Simulation summary

triclinic Rb2FeBr4 (rubidium iron bromide) in P-1 | r2SCAN+U+rVV10 | 4p orbital population per Rb atom (occupied states) 6.0 | normalized first moment of the occupied Rb 4p projected density of states about the VBM -9.95 eV | 3d orbital population per Fe atom (occupied states) 6.2 | normalized first moment of the occupied Fe 3d projected density of states about the VBM -3.69 eV | 4p orbital population per Br atom (occupied states) 5.7 | normalized first moment of the occupied Br 4p projected density of states about the VBM -1.93 eV
triclinic HgCr2(P2O7)2 in P-1 | r2SCAN+U | 5d orbital population per Hg atom (occupied states) 9.9 | normalized first moment of the occupied Hg 5d projected density of states about the VBM -6.12 eV | 3d orbital population per Cr atom (occupied states) 4.0 | normalized first moment of the occupied Cr 3d projected density of states about the VBM -2.53 eV | 3p orbital population per P atom (occupied states) 1.1 | normalized first moment of the occupied P 3p projected density of states about the VBM -6.35 eV
rhombohedral Cs3CeY3Se8 (cesium cerium yttrium selenide) in R-3m | r2SCAN+rVV10 | 4p orbital population per Se atom (occupied states) 4.8 | normalized first moment of the occupied Se 4p projected density of states about the VBM -1.32 eV
tetragonal SrEuNiO2Br2 in I4mm | r2SCAN+U | 2p orbital population per O atom (occupied states) 5.2 | normalized first moment of the occupied O 2p projected density of states about the VBM -4.47 eV | 4p orbital population per Br atom (occupied states) 5.5 | normalized first moment of the occupied Br 4p projected density of states about the VBM -5.16 eV
monoclinic Ag4Mg2F9 (silver magnesium fluoride) in C2/c | r²SCAN | 4d orbital population per Ag atom (occupied states) 9.8 | centre of gravity of the occupied Ag 4d states with respect to the Fermi energy -1.52 eV | 2p orbital population per F atom (occupied states) 5.8 | centre of gravity of the occupied F 2p states with respect to the Fermi energy -3.91 eV
VOF2 in P1 | r2SCAN+U | 3d orbital population per V atom (occupied states) 2.9 | normalized first moment of the occupied V 3d projected density of states about the VBM -3.67 eV | 2p orbital population per O atom (occupied states) 4.6 | normalized first moment of the occupied O 2p projected density of states about the VBM -3.66 eV | 2p orbital population per F atom (occupied states) 5.6 | normalized first moment of the occupied F 2p projected density of states about the VBM -4.87 eV
monoclinic Sc2Hf3TiN6 (scandium hafnium titanium nitride) in C2/m | r²SCAN | 2p orbital population per N atom (occupied states) 4.2 | centre of gravity of the occupied N 2p states with respect to the Fermi energy -5.24 eV
monoclinic Li3AgPu2Se6 (lithium silver plutonium selenide) in C2/m | r²SCAN | 4d orbital population per Ag atom (occupied states) 9.9 | normalized first moment of the occupied Ag 4d projected density of states about the VBM -3.22 eV | 6d orbital population per Pu atom (occupied states) 2.4 | 5f orbital population per Pu atom (occupied states) 5.1 | normalized first moment of the occupied Pu 5f projected density of states about the VBM -1.48 eV | 4p orbital population per Se atom (occupied states) 4.6
monoclinic Rb2HgI4 (rubidium mercury iodide) in P2_1/m | r2SCAN+rVV10 | 4p orbital population per Rb atom (occupied states) 6.0 | normalized first moment of the occupied Rb 4p projected density of states about the VBM -10.11 eV | 5d orbital population per Hg atom (occupied states) 10 | normalized first moment of the occupied Hg 5d projected density of states about the VBM -6.11 eV | 5p orbital population per I atom (occupied states) 5.6 | normalized first moment of the occupied I 5p projected density of states about the VBM -1.22 eV
cubic Ni8IrS8 (nickel iridium sulfide) in Fm-3m | r²SCAN | 3d orbital population per Ni atom (occupied states) 8.8 | centre of gravity of the occupied Ni 3d states with respect to the Fermi energy -2.51 eV | 5d orbital population per Ir atom (occupied states) 7.6 | centre of gravity of the occupied Ir 5d states with respect to the Fermi energy -3.90 eV | 3p orbital population per S atom (occupied states) 4.6 | centre of gravity of the occupied S 3p states with respect to the Fermi energy -5.46 eV
tetragonal Rh5In7 intermetallic in I4mm | r²SCAN | 4d orbital population per Rh atom (occupied states) 8.5 | centre of gravity of the occupied Rh 4d states with respect to the Fermi energy -2.16 eV | 5s orbital population per In atom (occupied states) 1.1 | centre of gravity of the occupied In 5s states with respect to the Fermi energy -5.62 eV | 5p orbital population per In atom (occupied states) 1.8 | centre of gravity of the occupied In 5p states with respect to the Fermi energy -3.21 eV
orthorhombic InAm2NbO7 (indium americium niobium oxide) in Imma | r²SCAN | 5f orbital population per Am atom (occupied states) 6.3 | normalized first moment of the occupied Am 5f projected density of states about the VBM -1.04 eV | 4d orbital population per Nb atom (occupied states) 2.5 | normalized first moment of the occupied Nb 4d projected density of states about the VBM -5.92 eV | 2p orbital population per O atom (occupied states) 4.8 | normalized first moment of the occupied O 2p projected density of states about the VBM -4.32 eV
CsLu(BH4)4 in I41/a | r²SCAN | 5p orbital population per Cs atom (occupied states) 6.0 | normalized first moment of the occupied Cs 5p projected density of states about the VBM -5.66 eV | 5d orbital population per Lu atom (occupied states) 1.8 | normalized first moment of the occupied Lu 5d projected density of states about the VBM -2.11 eV | 4f orbital population per Lu atom (occupied states) 14 | normalized first moment of the occupied Lu 4f projected density of states about the VBM -1.84 eV
orthorhombic CsRb2CdF5 (cesium rubidium cadmium fluoride) in Immm | r²SCAN | 5p orbital population per Cs atom (occupied states) 5.9 | normalized first moment of the occupied Cs 5p projected density of states about the VBM -5.68 eV | 4p orbital population per Rb atom (occupied states) 6.0 | normalized first moment of the occupied Rb 4p projected density of states about the VBM -7.93 eV | 4d orbital population per Cd atom (occupied states) 9.9 | normalized first moment of the occupied Cd 4d projected density of states about the VBM -4.92 eV
monoclinic Mg3Fe3(AsO4)4 in P2_1/c | r2SCAN+U | 2p orbital population per O atom (occupied states) 5.1 | normalized first moment of the occupied O 2p projected density of states about the VBM -4.18 eV
Bi2V3(PO4)6 in P1 | r2SCAN+U | 6s orbital population per Bi atom (occupied states) 1.8 | normalized first moment of the occupied Bi 6s projected density of states about the VBM -9.39 eV | 6p orbital population per Bi atom (occupied states) 1.2 | normalized first moment of the occupied Bi 6p projected density of states about the VBM -5.35 eV | 3d orbital population per V atom (occupied states) 2.9 | normalized first moment of the occupied V 3d projected density of states about the VBM -4.07 eV
Bi2Sn3Se6 in R-3m | r2SCAN+rVV10 | 4p orbital population per Se atom (occupied states) 4.5 | normalized first moment of the occupied Se 4p projected density of states about the VBM -3.08 eV
rhombohedral K3AsO3S in R3c | r²SCAN | 2p orbital population per O atom (occupied states) 5.1 | normalized first moment of the occupied O 2p projected density of states about the VBM -1.73 eV | 3p orbital population per S atom (occupied states) 4.9 | normalized first moment of the occupied S 3p projected density of states about the VBM -0.64 eV
monoclinic C6H13FO5 in P2_1 | r2SCAN+rVV10 | 2p orbital population per F atom (occupied states) 5.3 | normalized first moment of the occupied F 2p projected density of states about the VBM -4.85 eV
rhombohedral Sr3LuRhO6 (strontium lutetium rhodium oxide) in R-3c | r²SCAN | 5d orbital population per Lu atom (occupied states) 1.3 | normalized first moment of the occupied Lu 5d projected density of states about the VBM -3.55 eV | 4f orbital population per Lu atom (occupied states) 14 | normalized first moment of the occupied Lu 4f projected density of states about the VBM -2.81 eV | 4d orbital population per Rh atom (occupied states) 7.3 | normalized first moment of the occupied Rh 4d projected density of states about the VBM -2.45 eV
ScCo4Sn6 in I-42m | r²SCAN | 3d orbital population per Sc atom (occupied states) 1.8 | centre of gravity of the occupied Sc 3d states with respect to the Fermi energy -2.20 eV | 3d orbital population per Co atom (occupied states) 8.1 | centre of gravity of the occupied Co 3d states with respect to the Fermi energy -1.83 eV | 5s orbital population per Sn atom (occupied states) 1.4 | centre of gravity of the occupied Sn 5s states with respect to the Fermi energy -7.93 eV
orthorhombic SmRhGe (samarium rhodium germanide) in Pnma | r²SCAN | 5d orbital population per Sm atom (occupied states) 2.2 | centre of gravity of the occupied Sm 5d states with respect to the Fermi energy -2.45 eV | 4d orbital population per Rh atom (occupied states) 8.3 | centre of gravity of the occupied Rh 4d states with respect to the Fermi energy -2.63 eV | 4s orbital population per Ge atom (occupied states) 1.3 | centre of gravity of the occupied Ge 4s states with respect to the Fermi energy -9.09 eV
triclinic C13H8Br2ClNO in P-1 | r2SCAN+rVV10 | 2p orbital population per C atom (occupied states) 2.6 | normalized first moment of the occupied C 2p projected density of states about the VBM -5.13 eV | 1s orbital population per H atom (occupied states) 0.6 | normalized first moment of the occupied H 1s projected density of states about the VBM -6.30 eV | 2p orbital population per O atom (occupied states) 4.6 | normalized first moment of the occupied O 2p projected density of states about the VBM -4.99 eV
monoclinic Y6C3Cl5 in C2/m | r²SCAN | 4d orbital population per Y atom (occupied states) 1.8 | centre of gravity of the occupied Y 4d states with respect to the Fermi energy -3.38 eV | 2p orbital population per C atom (occupied states) 3.4 | centre of gravity of the occupied C 2p states with respect to the Fermi energy -2.05 eV | 3p orbital population per Cl atom (occupied states) 5.4 | centre of gravity of the occupied Cl 3p states with respect to the Fermi energy -5.93 eV
tetragonal CdMnGa4S8 (cadmium manganese gallium sulfide) in P-4 | r²SCAN | 4d orbital population per Cd atom (occupied states) 10 | normalized first moment of the occupied Cd 4d projected density of states about the VBM -7.77 eV | 3d orbital population per Mn atom (occupied states) 5.3 | normalized first moment of the occupied Mn 3d projected density of states about the VBM -2.26 eV | 4s orbital population per Ga atom (occupied states) 1.0 | normalized first moment of the occupied Ga 4s projected density of states about the VBM -7.58 eV
tetragonal Mg2PtBi intermetallic in P4/mmm | r²SCAN | 5d orbital population per Pt atom (occupied states) 9.5 | centre of gravity of the occupied Pt 5d states with respect to the Fermi energy -3.37 eV | 6s orbital population per Bi atom (occupied states) 1.9 | centre of gravity of the occupied Bi 6s states with respect to the Fermi energy -11.07 eV | 6p orbital population per Bi atom (occupied states) 3.8 | centre of gravity of the occupied Bi 6p states with respect to the Fermi energy -3.10 eV
monoclinic SrBeI4 (strontium beryllium iodide) in P2_1/m | r2SCAN+rVV10 | 5p orbital population per I atom (occupied states) 5.4 | normalized first moment of the occupied I 5p projected density of states about the VBM -1.55 eV
Ba2CrNbS6 in C2/m | r²SCAN | 5p orbital population per Ba atom (occupied states) 6.0 | normalized first moment of the occupied Ba 5p projected density of states about the VBM -12.38 eV | 3d orbital population per Cr atom (occupied states) 4.7 | normalized first moment of the occupied Cr 3d projected density of states about the VBM -2.23 eV | 4d orbital population per Nb atom (occupied states) 3.8 | 3p orbital population per S atom (occupied states) 4.9
orthorhombic La2RhIn intermetallic in Pnma | r²SCAN | 5d orbital population per La atom (occupied states) 2.1 | centre of gravity of the occupied La 5d states with respect to the Fermi energy -1.90 eV | 4f orbital population per La atom (occupied states) 0.2 | centre of gravity of the occupied La 4f states with respect to the Fermi energy -1.75 eV | 4d orbital population per Rh atom (occupied states) 8.3 | centre of gravity of the occupied Rh 4d states with respect to the Fermi energy -2.57 eV
orthorhombic Yb3CoSn6 intermetallic in Cmcm | r²SCAN | 5s orbital population per Sn atom (occupied states) 1.3 | centre of gravity of the occupied Sn 5s states with respect to the Fermi energy -7.33 eV | 5p orbital population per Sn atom (occupied states) 2.6 | centre of gravity of the occupied Sn 5p states with respect to the Fermi energy -2.75 eV
orthorhombic Sr2Zn5Sn intermetallic in Cmcm | r²SCAN | 3d orbital population per Zn atom (occupied states) 10 | centre of gravity of the occupied Zn 3d states with respect to the Fermi energy -7.35 eV | 5s orbital population per Sn atom (occupied states) 1.7 | centre of gravity of the occupied Sn 5s states with respect to the Fermi energy -7.17 eV | 5p orbital population per Sn atom (occupied states) 4.1 | centre of gravity of the occupied Sn 5p states with respect to the Fermi energy -1.78 eV
orthorhombic ScAg2 intermetallic in Cmcm | r²SCAN | 3d orbital population per Sc atom (occupied states) 1.9 | centre of gravity of the occupied Sc 3d states with respect to the Fermi energy -1.94 eV | 4d orbital population per Ag atom (occupied states) 9.8 | centre of gravity of the occupied Ag 4d states with respect to the Fermi energy -5.26 eV